Computed values

Formula, Symmetry, System, Theory, Remark, Result
monoclinic Mg2BaF8, "C2/m, no. 12", -, DFT-HSE06, -, computed smallest direct gap 4.11 eV; computed Eg^SOC 3.95 eV
orthorhombic Al3GaSb4, "Amm2, no. 38", "As dopant on a Sb site (next to 4 Al), 1 in 16", GAM, doubtful: it includes the strain energy of another functional's geometry, substitution energy -0.22 eV
tetragonal AuCo2Nb2, "P4/mbm, no. 127", -, DFT-r2SCAN, -, free-carrier plasma energy without interband screening 2.80 eV; minimum Drude plasma frequency over polarization directions 2.45 eV; energy of the lowest-lying plasmon 14.61 eV; solar absorptance of an opaque sample 43 %; daylight transmission at 10 nm thickness 15 %; width of the energy range where the principal components of Re ε differ in sign 0.00 eV
tetragonal Sn4RuCa, "I4/mcm, no. 140", -, DFT-r2SCAN, -, density of states at the Fermi level 0.30 per eV per atom
monoclinic Fe2NpGe2, "C2/m, no. 12", -, DFT-r2SCAN, -, Np-6d N(EF) per eV per Np atom 0.51; Np-5f N(EF) per eV per Np atom 0.27; Fe-3d N(EF) per eV per Fe atom 0.66; Ge-4s N(EF) per eV per Ge atom 0.013; Ge-4p N(EF) per eV per Ge atom 0.17
La3AsO3, C2/m, at 300 K, DFT-r2SCAN, -, lattice thermal conductivity κL of an individual 100 nm crystallite along the a axis 1.5 W/m-K; intragranular κ_lat along the b axis (grain size 100 nm) 3.4 W/m-K; κL along c in a single 100 nm grain 1.4 W/m-K
tetragonal HfGeO4, "I4_1/a, no. 88", "Ge self-interstitial, in the growth that favours it most", r²SCAN with HSE06 band edges, further charges may be stable, formation energy at the VBM for charge state -2 16.73 eV
hexagonal Sc2AsTe, "P6_3/mmc, no. 194", -, DFT-r2SCAN, -, ⟨ε2^inter⟩ (800–2500 nm) 7.0
tetragonal GaCd2RbO4, "I-42m, no. 121", -, r²SCAN shifted to the HSE06 gap, -, computed optical absorption onset relative to Eg 0.12 eV; optical absorption edge at 10 μm⁻¹ (direct transitions only) 3.42 eV; optical absorption coefficient for vertical transitions at a wavelength of 589 nm 0.00 per μm; η_max of an ideal 0.5 μm thick solar cell (direct transitions only) 12.9 %
orthorhombic CuMgNa2H5, "Cmc2_1, no. 36", -, DFT-HSE06, -, computed smallest direct gap 4.12 eV; computed Eg^SOC 3.70 eV
orthorhombic Rh2SrB2, "Fddd, no. 70", -, DFT-r2SCAN, -, unscreened plasma energy ħω_pl 2.3 eV; ⟨v_F²⟩^(1/2) 0.43 ×10⁶ m/s; N_↑(EF) + N_↓(EF) 0.17 per eV per atom; electron–phonon coupling constant λ 0.20; transport e-ph coupling strength (λtr) 0.20; energy below which phonons contribute 50% of the transport coupling constant λtr 27 meV
orthorhombic BiHSe2O6, "Cmc2_1, no. 36", -, r²SCAN+rVV10 and r²SCAN, -, Frohlich coupling strength for holes 5.41; hole-polaron binding energy Eb 255 meV; effective LO phonon energy ħω_LO 44 meV
cubic PaN, "Fm-3m, no. 225", -, DFT-r2SCAN, -, second-largest principal plasma energy ħω_p as a fraction of the largest 1; solar-weighted absorptance of a planar surface 48 %; daylight transmittance at a film thickness of 10 nm 44 %; −ε1/ε2 at 532 nm 0.267; reflectance (532 nm) 43 %; polarization-dependent reflectance difference (532 nm) 0 points
trigonal MnNi2F6, "P-31m, no. 162", -, r²SCAN+U, -, elastic stiffness C11 165 GPa; elastic stiffness C12 87.4 GPa; elastic stiffness C13 82.9 GPa; elastic stiffness C33 112 GPa; elastic stiffness C44 51.4 GPa; elastic stiffness C15 -3.3 GPa
Ta2CuZn3, P63/mmc, -, DFT-r2SCAN, -, Ta-5d N(EF) per eV per Ta atom 1.75; Cu-3d N(EF) per eV per Cu atom 0.30; Zn-3d N(EF) per eV per Zn atom 0.027
monoclinic Al2FeNiS5, "C2/m, no. 12", -, r²SCAN+rVV10, -, density 3.61 g/cm^3; cohesive energy (E_coh) 4.50 eV/atom; electronic density of states at the Fermi level N(EF) 0.20 per eV per atom
monoclinic Rh4SiB, "C2/c, no. 15", -, DFT-r2SCAN, -, zz component of the Si electric-field-gradient tensor in its principal axis system 0.36 ×10²¹ V/m²; (Vxx − Vyy)/Vzz at the Si site 0.52; zz component of the B electric-field-gradient tensor in its principal axis system -0.39 ×10²¹ V/m²; (Vxx − Vyy)/Vzz at the B site 0.92; magnitude of CQ(B) 0.383 MHz; position of the highest-frequency peak in the boron NQR spectrum 0.217 MHz
orthorhombic Sn5Mg2, "Pmmn, no. 59", -, DFT-r2SCAN, -, free-carrier plasma energy without interband screening 5.73 eV; minimum Drude plasma frequency over polarization directions 4.15 eV; energy of the lowest-lying plasmon 13.33 eV; −ε1/ε2 at 633 nm 1.0; solar absorptance of an opaque sample 20 %; daylight transmission at 10 nm thickness 13 %
MgAl2TiO6, R3, "interstitial H, in the growth that favours it most", r²SCAN with HSE06 band edges, -, formation energy for EF in the middle of the band gap 0.85 eV
monoclinic AlAgGe2O6, "C2/c, no. 15", electrons in the conduction band, HSE06 + spin-orbit coupling, -, thermoelectric power at 300 K and a carrier density of 1e+18 cm⁻³ -380 μV K⁻¹; thermoelectric power at 300 K and a carrier density of 1e+19 cm⁻³ -191 μV K⁻¹; thermoelectric power at 300 K and a carrier density of 1e+20 cm⁻³ -57 μV K⁻¹
monoclinic Bi2O2Se, "C2/c, no. 15", -, r²SCAN + spin-orbit coupling, "The undoped crystal's own electrons and holes change the coefficient by 10 μV/K or more up to 10¹⁸ per cm³ at 900 K, and the second set's often at heavier doping and lower temperature too. Those values hang on the gap, and on giving electrons and holes the same relaxation time. r2SCAN usually makes a gap too narrow. HSE06 gives these bands a gap of 1.41 eV", "σ/τ (undoped, best-conducting axis, 600 K) 0.00044 ×10¹⁸ per Ω m s; σ/τ (undoped, best-conducting axis, 900 K) 0.029 ×10¹⁸ per Ω m s; electrical conductivity divided by relaxation time (undoped, second-best conducting axis, 600 K) 0.00023 ×10¹⁸ per Ω m s; electrical conductivity divided by relaxation time (undoped, second-best conducting axis, 900 K) 0.015 ×10¹⁸ per Ω m s; lowest principal conductivity over scattering time at 600 K without doping 0.00015 ×10¹⁸ per Ω m s; lowest principal conductivity over scattering time at 900 K without doping 0.010 ×10¹⁸ per Ω m s"
monoclinic RuLaCa2O6, "Pc, no. 7", -, "r²SCAN+rVV10, at 300 K with vibrations", -, equilibrium volume at 300 K (r2SCAN + phonons) 13.24 Å³ per atom
monoclinic CdAg2SiSe2S2, "C2, no. 5", -, DFT-r2SCAN, -, density 5.03 g/cm^3; formation energy with respect to competing phases 33 meV atom⁻¹; cohesive energy (E_coh) 3.30 eV/atom
PtIr2(NH3)10Cl10, C2/m, -, r²SCAN+rVV10, -, occupation n_5d per Pt atom 8.0; occupied Pt 5d band centre relative to the VBM -4.54 eV; occupation n_5d per Ir atom 7.4; occupied Ir 5d band centre relative to the VBM -1.55 eV; occupation n_2p per N atom 4.2; occupied N 2p band centre relative to the VBM -6.68 eV